Calculated properties

r2SCAN with HSE06 band edges predicts that the V_O defect in TaO(PO4) (space group Pnma) (site 4a at 0 0 0, in the growth that favours it most) (remark: further charges may be stable; By its imaginary polar vibration the perfect crystal would distort at 0 K, and these numbers are for the undistorted form) has a formation energy in the +2 charge state with the Fermi level at the valence band maximum of -4.49 eV, a formation energy in the +1 charge state with the Fermi level at the valence band maximum of -0.94 eV and a formation energy in the 0 charge state with the Fermi level at the valence band maximum of 3.13 eV.

r2SCAN with HSE06 band edges gives the F_Se defect in OsSbSe (space group P21/c) (in the growth that favours it most) a formation energy in the +1 charge state with the Fermi level at the valence band maximum of 2.38 eV, a formation energy in the 0 charge state with the Fermi level at the valence band maximum of 3.21 eV, a formation energy in the -1 charge state with the Fermi level at the valence band maximum of 4.10 eV, a formation energy in the -2 charge state with the Fermi level at the valence band maximum of 5.76 eV and a formation energy in the -3 charge state with the Fermi level at the valence band maximum of 7.19 eV.

r2SCAN with HSE06 band edges predicts that the Al_Ge defect in Ga2GeO5 (space group Cmcm) (in the growth that favours it most) (remark: further charges may be stable) has a formation energy in the +1 charge state with the Fermi level at the valence band maximum of 0.34 eV and a formation energy in the -1 charge state with the Fermi level at the valence band maximum of 2.82 eV.

r2SCAN+rVV10 with HSE06 band edges gives the Al_Ge defect in Ag2GeTeS2 (space group Imm2) (in the growth that favours it most) a formation energy in the 0 charge state with the Fermi level at the valence band maximum of 1.32 eV and a formation energy in the -1 charge state with the Fermi level at the valence band maximum of 1.36 eV.

r2SCAN+rVV10 with HSE06 band edges predicts that the Mg_Cu defect in La3CuSnSe7 (space group P63) (in the growth that favours it most) has a formation energy in the +1 charge state with the Fermi level at the valence band maximum of -0.60 eV and a formation energy in the 0 charge state with the Fermi level at the valence band maximum of 1.55 eV.

r2SCAN with HSE06 band edges predicts that the La_Sr defect in Sr3GaN3 (space group P63/m) (in the growth that favours it most) has a formation energy in the +1 charge state with the Fermi level at the valence band maximum of -1.40 eV and a formation energy in the 0 charge state with the Fermi level at the valence band maximum of 0.00 eV.

r2SCAN with HSE06 band edges predicts that the Ga_Ag defect in Ag2GaBO4 (space group I-4) (site 2a at 0 0 0, in equilibrium with the phases into which the crystal would decompose) (remark: further charges may be stable) has a formation energy in the +2 charge state with the Fermi level at the valence band maximum of 0.51 eV, a formation energy in the +1 charge state with the Fermi level at the valence band maximum of 2.44 eV and a formation energy in the 0 charge state with the Fermi level at the valence band maximum of 4.48 eV.

r2SCAN with HSE06 band edges predicts that the F_i defect in BaTiF6 (space group R-3m) (in the growth that favours it most) has a formation energy in the +1 charge state with the Fermi level at the valence band maximum of 0.68 eV, a formation energy in the 0 charge state with the Fermi level at the valence band maximum of 2.17 eV and a formation energy in the -1 charge state with the Fermi level at the valence band maximum of 4.82 eV.

r2SCAN with HSE06 band edges gives La on Sr's site in SrTiN2 (space group P4/nmm) (in the growth that favours it most) (remark: further charges may be stable; Its formation energy is below zero at every Fermi level, so either the crystal takes up this defect in bulk, or a competing phase that would limit it isn't listed) a formation energy in the +1 charge state with the Fermi level at the valence band maximum of -2.11 eV and a formation energy in the 0 charge state with the Fermi level at the valence band maximum of -0.16 eV.

r2SCAN with HSE06 band edges predicts that the Ga_Se defect in β-Ga2Se3 (space group Cc) (site 4a at 0.13 0.41 0.36, in the growth that favours it most) (remark: further charges may be stable) has a formation energy in the +3 charge state with the Fermi level at the valence band maximum of 0.75 eV, a formation energy in the +1 charge state with the Fermi level at the valence band maximum of 1.06 eV, a formation energy in the 0 charge state with the Fermi level at the valence band maximum of 2.32 eV, a formation energy in the -1 charge state with the Fermi level at the valence band maximum of 3.79 eV and a formation energy in the -2 charge state with the Fermi level at the valence band maximum of 6.16 eV.

r2SCAN+rVV10 with HSE06 band edges predicts that the Mg_Cu defect in sulvanite-type Cu3TaTe4 (in the growth that favours it most) (remark: further charges may be stable) has a formation energy in the +1 charge state with the Fermi level at the valence band maximum of 0.38 eV and a formation energy in the 0 charge state with the Fermi level at the valence band maximum of 1.58 eV.

r2SCAN with HSE06 band edges predicts that interstitial H in Ba8In8O19 (space group Cm) (in the growth that favours it most) has a formation energy in the +1 charge state with the Fermi level at the valence band maximum of -1.02 eV and a formation energy in the -1 charge state with the Fermi level at the valence band maximum of 2.63 eV.

r2SCAN with HSE06 band edges predicts that the V_Y defect in spinel Y2MgS4 (in the growth that favours it most) (remark: further charges may be stable) has a formation energy in the +3 charge state with the Fermi level at the valence band maximum of 1.02 eV, a formation energy in the +2 charge state with the Fermi level at the valence band maximum of 1.58 eV, a formation energy in the +1 charge state with the Fermi level at the valence band maximum of 2.06 eV, a formation energy in the 0 charge state with the Fermi level at the valence band maximum of 3.85 eV, a formation energy in the -1 charge state with the Fermi level at the valence band maximum of 5.33 eV and a formation energy in the -2 charge state with the Fermi level at the valence band maximum of 6.44 eV.

r2SCAN with HSE06 band edges predicts that P on Si's site in Ca3Al3NbSi2O14 (space group P321) (in the growth that favours it most) has a formation energy in the +1 charge state with the Fermi level at the valence band maximum of -3.45 eV, a formation energy in the 0 charge state with the Fermi level at the valence band maximum of 0.93 eV and a formation energy in the -1 charge state with the Fermi level at the valence band maximum of 6.45 eV.

r2SCAN with HSE06 band edges predicts that the N_O defect in Lu2O2(O2) (space group C2/m) (site 4i at 0.4 0 0.55, in equilibrium with the phases into which the crystal would decompose) has a formation energy in the +1 charge state with the Fermi level at the valence band maximum of 2.25 eV, a formation energy in the 0 charge state with the Fermi level at the valence band maximum of 4.28 eV and a formation energy in the -1 charge state with the Fermi level at the valence band maximum of 6.96 eV.

r2SCAN+rVV10 with HSE06 band edges gives the V_P defect in Sr2AlGeP (space group P21/m) (in the growth that favours it most) (remark: further charges may be stable) a formation energy in the +2 charge state with the Fermi level at the valence band maximum of 0.33 eV, a formation energy in the +1 charge state with the Fermi level at the valence band maximum of 0.06 eV and a formation energy in the 0 charge state with the Fermi level at the valence band maximum of 0.73 eV.

r2SCAN with HSE06 band edges predicts that the Mg_Ca defect in CaH2P2O7 (space group C2/c) (in the growth that favours it most) has a formation energy in the +1 charge state with the Fermi level at the valence band maximum of -1.24 eV and a formation energy in the 0 charge state with the Fermi level at the valence band maximum of 0.38 eV.

r2SCAN+rVV10 with HSE06 band edges gives the Te_i defect in Ta6O13(TeO3)2 (space group P63/m) (in the growth that favours it most) (remark: further charges may be stable) a formation energy in the -2 charge state with the Fermi level at the valence band maximum of 8.54 eV.

r2SCAN+rVV10 with HSE06 band edges predicts that Ag vacancy in AgIn5Se8 (space group P-42m) (in the growth that favours it most) (remark: further charges may be stable) has a formation energy in the +1 charge state with the Fermi level at the valence band maximum of 0.90 eV, a formation energy in the 0 charge state with the Fermi level at the valence band maximum of 0.86 eV and a formation energy in the -1 charge state with the Fermi level at the valence band maximum of 1.37 eV.

r2SCAN+rVV10 with HSE06 band edges predicts that the F_Se defect in AgCd2InSe4 (space group I-42m) (in the growth that favours it most) (remark: further charges may be stable) has a formation energy in the +1 charge state with the Fermi level at the valence band maximum of 0.66 eV and a formation energy in the -1 charge state with the Fermi level at the valence band maximum of 3.01 eV.

r2SCAN with HSE06 band edges gives the Zn_i defect in ZnRhF5 (space group C2/c) (in the growth that favours it most) (remark: further charges may be stable) a formation energy in the +2 charge state with the Fermi level at the valence band maximum of -1.74 eV.

r2SCAN with HSE06 band edges predicts that interstitial Ba in BaSi7P10 (space group P1) (in the growth that favours it most) (remark: further charges may be stable) has a formation energy in the +2 charge state with the Fermi level at the valence band maximum of 2.31 eV, a formation energy in the +1 charge state with the Fermi level at the valence band maximum of 3.57 eV and a formation energy in the 0 charge state with the Fermi level at the valence band maximum of 4.93 eV.

r2SCAN with HSE06 band edges predicts that the Be_Li defect in LiBeP (space group P4/nmm) (in the growth that favours it most) has a formation energy in the +1 charge state with the Fermi level at the valence band maximum of 0.44 eV, a formation energy in the 0 charge state with the Fermi level at the valence band maximum of 2.04 eV, a formation energy in the -1 charge state with the Fermi level at the valence band maximum of 3.83 eV and a formation energy in the -2 charge state with the Fermi level at the valence band maximum of 6.01 eV.

r2SCAN with HSE06 band edges predicts that interstitial Al in CaAl4O7 (space group C2/c) (in the growth that favours it most) (remark: further charges may be stable) has a formation energy in the +3 charge state with the Fermi level at the valence band maximum of -8.73 eV, a formation energy in the +2 charge state with the Fermi level at the valence band maximum of -4.31 eV and a formation energy in the +1 charge state with the Fermi level at the valence band maximum of -0.36 eV.

r2SCAN with HSE06 band edges predicts that Al on Si's site in Sr3Ga3SbSi2O14 (space group P321) (in the growth that favours it most) has a formation energy in the +2 charge state with the Fermi level at the valence band maximum of 1.40 eV, a formation energy in the +1 charge state with the Fermi level at the valence band maximum of 1.08 eV, a formation energy in the 0 charge state with the Fermi level at the valence band maximum of 1.67 eV and a formation energy in the -1 charge state with the Fermi level at the valence band maximum of 3.14 eV.

r2SCAN with HSE06 band edges gives the V_W defect in wurtzite-derived Zn3WN4 (in equilibrium with the phases into which the crystal would decompose) (remark: further charges may be stable) a formation energy in the -2 charge state with the Fermi level at the valence band maximum of 12.85 eV, a formation energy in the -3 charge state with the Fermi level at the valence band maximum of 16.63 eV, a formation energy in the -4 charge state with the Fermi level at the valence band maximum of 20.45 eV, a formation energy in the -5 charge state with the Fermi level at the valence band maximum of 24.32 eV and a formation energy in the -6 charge state with the Fermi level at the valence band maximum of 28.44 eV.

r2SCAN+rVV10 with HSE06 band edges predicts that interstitial Co in zinc-blende InAs (space group F-43m) (in the growth that favours it most) (remark: further charges may be stable) has a formation energy in the +3 charge state with the Fermi level at the valence band maximum of 1.97 eV, a formation energy in the +2 charge state with the Fermi level at the valence band maximum of 1.26 eV and a formation energy in the +1 charge state with the Fermi level at the valence band maximum of 1.31 eV.

r2SCAN with HSE06 band edges gives the Al_Ti defect in Ca2ZrTiSi2O10 (space group P-1) (in the growth that favours it most) a formation energy in the 0 charge state with the Fermi level at the valence band maximum of 1.73 eV and a formation energy in the -1 charge state with the Fermi level at the valence band maximum of 3.04 eV.

r2SCAN with HSE06 band edges gives the V_Sb defect in paracostibite CoSbS (in the growth that favours it most) (remark: further charges may be stable) a formation energy in the +1 charge state with the Fermi level at the valence band maximum of 2.03 eV, a formation energy in the 0 charge state with the Fermi level at the valence band maximum of 2.28 eV, a formation energy in the -1 charge state with the Fermi level at the valence band maximum of 2.37 eV and a formation energy in the -2 charge state with the Fermi level at the valence band maximum of 2.90 eV.

r2SCAN with HSE06 band edges gives the Ba_Rb defect in Rb2PdF6 (space group Fm-3m) (in the growth that favours it most) (remark: further charges may be stable; Its formation energy is below zero at every Fermi level, so either the crystal takes up this defect in bulk, or a competing phase that would limit it isn't listed) a formation energy in the +1 charge state with the Fermi level at the valence band maximum of -2.79 eV and a formation energy in the 0 charge state with the Fermi level at the valence band maximum of -0.54 eV.

r2SCAN+rVV10 with HSE06 band edges predicts that the H_i defect in Rb2Te3 (space group Pnma) (in the growth that favours it most) has a formation energy in the +1 charge state with the Fermi level at the valence band maximum of 1.04 eV, a formation energy in the 0 charge state with the Fermi level at the valence band maximum of 1.60 eV and a formation energy in the -1 charge state with the Fermi level at the valence band maximum of 2.17 eV.

r2SCAN with HSE06 band edges predicts that the Al_Zn defect in Bi6ZnO7(PO4)2 (space group C2) (in the growth that favours it most) has a formation energy in the +1 charge state with the Fermi level at the valence band maximum of -2.86 eV and a formation energy in the -1 charge state with the Fermi level at the valence band maximum of 5.09 eV.